[r2SCAN+rVV10] CsScUSe5 [Cmcm, no. 63]: average atomic basin volume of cesium from Bader analysis = 35.7 Å3, average atomic basin volume of scandium from Bader analysis = 10.8 Å3, average atomic basin volume of uranium from Bader analysis = 19.7 Å3, average atomic basin volume of selenium from Bader analysis = 32.7 Å3
[DFT-r2SCAN] Ag3Ga2Sn [Cmcm, no. 63]: average atomic basin volume of silver from Bader analysis = 19.4 Å3, average atomic basin volume of gallium from Bader analysis = 17.5 Å3, average atomic basin volume of tin from Bader analysis = 23.2 Å3
[DFT-r2SCAN] NiRhPd6 [P4/mmm]: average atomic basin volume of nickel from Bader analysis = 11.3 Å3, average atomic basin volume of rhodium from Bader analysis = 14.7 Å3, average atomic basin volume of palladium from Bader analysis = 14.9 Å3
[DFT-r2SCAN] ordered ScZr0.5Ti0.5P2 [P2/m, no. 10]: average atomic basin volume of scandium from Bader analysis = 10.4 Å3, average atomic basin volume of zirconium from Bader analysis = 13.2 Å3, average atomic basin volume of titanium from Bader analysis = 10.2 Å3, average atomic basin volume of phosphorus from Bader analysis = 24.6 Å3